ordered Mg₀.₅Zn₀.₅O (No. 123) by WC => unit cell volume (4 atoms) 38.43 Å³
Zn₂Pd₂Ba (No. 70) by DFT (r2SCAN) => unit cell volume (40 atoms) 896.4 Å³
fcc Ar (No. 225) by PBEsol+D3(BJ)-ATM+SOC => unit cell volume (4 atoms) 162.2 Å³
AuCuNi₅Ir (No. 71) by SevenNet-l3i5 (machine-learned potential) => unit cell volume (16 atoms) 197.5 Å³
GaIn₂Zn₂ (No. 127) by DFT (r2SCAN) => unit cell volume (10 atoms) 202.5 Å³
Si₄C₃Ge (No. 8) by DFT-PBE => unit cell volume 201.5 Å³, number of atoms in the cell 16
Pd₂Ca₃ (No. 148) by DFT (r2SCAN) => unit cell volume (hexagonal axes) 1165 Å³, number of atoms in the cell 45
AlCuIr₂ (No. 123) by LAK => unit cell volume (4 atoms) 53.84 Å³
VCa₆SO₇ (No. 216) by DFT-PBEsol => unit cell volume 893.8 Å³, number of atoms in the cell 60
PbIr₂Y₅ (No. 140) by r2SCAN+rVV10 => unit cell volume (32 atoms) 813.4 Å³
CsCl-type InRh by optB88-vdW => unit cell volume 34.43 Å³, number of atoms in the cell 2
BiKS₂ (No. 164) by PET-OMat-S+D3(BJ) (machine-learned potential) => unit cell volume (4 atoms) 107.6 Å³
Ag₃Te (No. 221) by HISS+SOC => unit cell volume 80.61 Å³, number of formula units Z 1
K₂SO₄ (No. 70) by DFT (r2SCAN) => unit cell volume 939.1 Å³, number of formula units Z 8
Ga₅P₃As₂ (No. 5) by hybrid DFT (HSE06) => unit cell volume 427.3 Å³, number of formula units Z 2
HfVC (Fmmm) by DFT-PBEsol => unit cell volume (Z = 8) 286.8 Å³